Formula & Space group & Case & Functional & Result \\
\hline
Ba4MnRuO8 & Cmmm, orthorhombic & Ru 3d5/2 photoelectron line & r2SCAN+U & binding energy from the valence band top 282.77 eV \\
BaYCuSe3 & Cmcm, orthorhombic & Cu 2p3/2 photoelectron line & HSE06 hybrid DFT & binding energy from the valence band top 929.70 eV \\
BaMg2Sb2 & P-3m1, trigonal & Ba 3d5/2 photoelectron line & HSE06 hybrid DFT & binding energy from the valence band top 775.84 eV \\
LaTaO4 & Cmc2_1, orthorhombic & Ta 4f7/2 photoelectron line & HSE06 hybrid DFT & binding energy from the valence band top 22.50 eV \\
Y6WO12 & R-3, rhombohedral & O 1s photoelectron line & HSE06 hybrid DFT & binding energy from the valence band top 526.25 eV \\
α-Ga2O3 & R-3c, rhombohedral & Ga 2p photoelectron line, reference: gallium, in space group 64 & r2SCAN meta-GGA & binding energy from the valence band top 1115.17 eV; binding energy shift -1.23 eV; initial state part of the shift -3.39 eV; screening part of the shift 2.16 eV \\
Zn2VO(PO4)2 & I4cm, tetragonal & O 1s photoelectron line & HSE06 hybrid DFT & binding energy from the valence band top 528.76 eV \\
Ba7SrTi8O24 & I4mm, tetragonal & O 1s photoelectron line, reference: IrO2, in space group 136 & r2SCAN meta-GGA & binding energy from the valence band top 527.77 eV; binding energy shift -2.23 eV; initial state part of the shift -3.32 eV; screening part of the shift 1.08 eV \\
CaO2 & I4/mmm & O 1s core level, reference: IrO2, in space group 136 & r2SCAN meta-GGA & binding energy from the valence band top 530.73 eV; binding energy shift 0.73 eV; initial state part of the shift -1.39 eV; screening part of the shift 2.12 eV \\
gamma-Y2Si2O7 & - & O 1s photoelectron line & HSE06 hybrid DFT & binding energy from the valence band top 527.05 eV \\
BaCu2SnS4 & P3_121, trigonal & Cu 2p photoelectron line, reference: copper, in space group 225 & r2SCAN meta-GGA & binding energy from the valence band top 932.25 eV; binding energy shift -0.45 eV; initial state part of the shift -1.44 eV; screening part of the shift 1.00 eV \\
ferroelectric orthorhombic ZrO2 & - & O 1s photoelectron line & HSE06 hybrid DFT & binding energy from the valence band top 526.46 eV \\